formula & symmetry & functional & CIE L* & redness (a*) & colour coordinate b* & C* (CIELAB color) \\
\hline
tetragonal Ca$_2$RhIr$_3$Si$_4$ & #115 & r2SCAN & 79 & 0.00 & 7 & 7 \\
tetragonal V$_2$CoPt & #123 & r2SCAN & 83 & -1 & 1 & 1 \\
tetragonal Al$_2$GaAuYb & I4mm, no. 107 & r2SCAN & 78 & -2 & -5 & 5 \\
HfZrCu2Si4 & P4mm & r2SCAN & 77 & 1 & 2 & 2 \\
orthorhombic Mg$_2$Ag$_3$Al & #65 & r2SCAN & 86 & -1 & -7 & 7 \\
rhombohedral Pd$_2$AgAu & #160 & r2SCAN & 84 & 1 & 6 & 6 \\
Ni2SnTe3 & P-3m1 & r2SCAN+rVV10 & 82 & 1 & 5 & 5 \\
Sr3MgCu3 & Cmcm & r2SCAN & 88 & -4 & 10 & 11 \\
cubic Fe$_7$Ni & #229 & r2SCAN & 79 & 0.00 & 4 & 4 \\
tetragonal Zr$_4$Ru$_5$Al & #123 & r2SCAN & 76 & 0.00 & -1 & 1 \\
orthorhombic WPt$_2$Ge$_3$ & #26 & r2SCAN & 75 & 1 & 1 & 2 \\
HfIr6Si4 & P-6m2 & r2SCAN & 75 & 0.00 & 4 & 4 \\
hexagonal Ca$_3$Au$_2$In$_3$ & #189 & r2SCAN & 84 & 0.00 & 6 & 6 \\
monoclinic YPt$_2$Ge$_2$ & #12 & r2SCAN & 75 & 3 & 7 & 7 \\
orthorhombic Cu$_4$Au$_2$Al & #65 & r2SCAN & 86 & 3 & 6 & 7 \\
hexagonal Ti$_4$SnC$_2$As & #187 & r2SCAN & 74 & -1 & 2 & 2 \\
tetragonal Ti$_2$CoPd & #123 & r2SCAN & 71 & -1 & -7 & 7 \\
A15 Zr3Sn & Pm-3n & r2SCAN & 79 & 3 & 7 & 8 \\
cubic MgTiPdPt & #216 & r2SCAN & 72 & 5 & -3 & 6 \\
SrCa2YbSb2O & I4mm & r2SCAN+rVV10 & 61 & 0.00 & -5 & 5 \\
Hf3Ru3Ge2Si & P-62m & r2SCAN & 76 & 0.00 & 2 & 2 \\
LaMgPd4Sb2 & R-3m & r2SCAN & 71 & 5 & 4 & 7 \\
PdAu6Sn & Amm2 & r2SCAN & 83 & 2 & 6 & 6 \\
tetragonal Sr$_2$Pt$_3$Zn$_4$In & #115 & r2SCAN & 83 & 0.00 & 9 & 9 \\